Simulation summary

Compound & Space group & Method & Result \\
\hline
Cs4Cu2BiAs & Amm2 & r2SCAN + SOC & spin-orbit-induced spin splitting in the valence band 15 meV; conduction-band spin splitting 0.00 meV; coefficient α of the linear-in-k spin splitting in the conduction band 0.10 eV Å \\
Ca3Al2TiSi3O13F2 & P-1 & r2SCAN + SOC & spin-orbit-induced spin splitting in the valence band 0.00 meV; k-linear spin-splitting coefficient of the valence band 0.00 eV Å; conduction-band spin splitting 0.00 meV; coefficient α of the linear-in-k spin splitting in the conduction band 0.00 eV Å \\
C18H32CdN6O8 & C2 & r2SCAN + SOC & spin-orbit-induced spin splitting in the valence band 3 meV; conduction-band spin splitting 0.00 meV \\
YNbPt2Sn2 & Pmn2_1 & r2SCAN + SOC & spin-orbit-induced spin splitting in the valence band 0.00 meV; k-linear spin-splitting coefficient of the valence band 0.07 eV Å; conduction-band spin splitting 6 meV \\
C5H7N5O2S & P2_1/c & r2SCAN + SOC & spin-orbit-induced spin splitting in the valence band 0.00 meV; k-linear spin-splitting coefficient of the valence band 0.00 eV Å; conduction-band spin splitting 0.00 meV; coefficient α of the linear-in-k spin splitting in the conduction band 0.00 eV Å \\
C8H5BrO3 & P2_1/c & r2SCAN + SOC & spin-orbit-induced spin splitting in the valence band 0.00 meV; k-linear spin-splitting coefficient of the valence band 0.00 eV Å; conduction-band spin splitting 0.00 meV; coefficient α of the linear-in-k spin splitting in the conduction band 0.00 eV Å \\
In5P3S3 & Pmm2 & r2SCAN + SOC & spin-orbit-induced spin splitting in the valence band 0.00 meV; conduction-band spin splitting 0.00 meV \\
Y2O2Te & I4/mmm & r2SCAN + SOC & spin-orbit-induced spin splitting in the valence band 0.00 meV; k-linear spin-splitting coefficient of the valence band 0.00 eV Å; conduction-band spin splitting 0.00 meV; coefficient α of the linear-in-k spin splitting in the conduction band 0.00 eV Å \\
Ag3SbCl8 & C222 & r2SCAN + SOC & spin-orbit-induced spin splitting in the valence band 0.00 meV; conduction-band spin splitting 0.00 meV \\
YSbF8 & P2_1/m & r2SCAN + SOC & spin-orbit-induced spin splitting in the valence band 0.00 meV; k-linear spin-splitting coefficient of the valence band 0.00 eV Å; conduction-band spin splitting 0.00 meV; coefficient α of the linear-in-k spin splitting in the conduction band 0.00 eV Å \\
TlF3 & Im-3 & r2SCAN + SOC & spin-orbit-induced spin splitting in the valence band 0.00 meV; k-linear spin-splitting coefficient of the valence band 0.00 eV Å; conduction-band spin splitting 0.00 meV; coefficient α of the linear-in-k spin splitting in the conduction band 0.00 eV Å \\
KAuTe & Pmma & r2SCAN + SOC & spin-orbit-induced spin splitting in the valence band 0.00 meV; k-linear spin-splitting coefficient of the valence band 0.00 eV Å; conduction-band spin splitting 0.00 meV; coefficient α of the linear-in-k spin splitting in the conduction band 0.00 eV Å \\